Simulation summary

Compound & Symmetry & Functional & Result \\
\hline
orthorhombic Mn2Rh & No. 63 & r2SCAN + spin-orbit coupling & magnetic anisotropy constant 0.23 MJ/m³ \\
LaBi5O9 & Cm & r²SCAN & powder d 13.7 pm/V; largest d with pump and harmonic polarised alike 17.1 pm/V; Miller ratio 0.135 pm/V \\
KFeAlH6 & Imma & r²SCAN & bulk modulus 59 GPa \\
rhombohedral HgGaSbTe & No. 160 & r2SCAN+rVV10 & wavelength (dip in reflectance) 460 nm; reflectance (dip in reflectance) 37 % \\
tetragonal Sr2MgCu3Ge4 & No. 115 & r²SCAN & shear modulus 38.6 GPa; Young's modulus 98.0 GPa; Poisson ratio 0.27; density 5.80 g/cm³; hydrostatic bulk modulus 70.3 GPa; universal anisotropy index 0.19 \\
rhombohedral La2MgN & No. 160 & r2SCAN+rVV10 & bulk modulus 44 GPa \\
FrTlS & Pnma & r2SCAN+rVV10 shifted to the HSE06 gap & computed onset above band gap 0.67 eV; onset of direct absorption at 10 per μm 3.17 eV; direct absorption at 589 nm 0.00 per μm; efficiency of an ideal solar cell 0.5 μm thick by direct absorption 7.5 % \\
monoclinic Ba2GaGeP & No. 11 & r2SCAN+rVV10 & field gradient Vzz (Ga) 12.4 ×10²¹ V/m²; field gradient's asymmetry (Ga) 0.36; quadrupole coupling size (Ga) 51.4 MHz; highest NQR line (Ga) 26.2 MHz; field gradient Vzz (Ge) 3.85 ×10²¹ V/m²; field gradient's asymmetry (Ge) 0.88 \\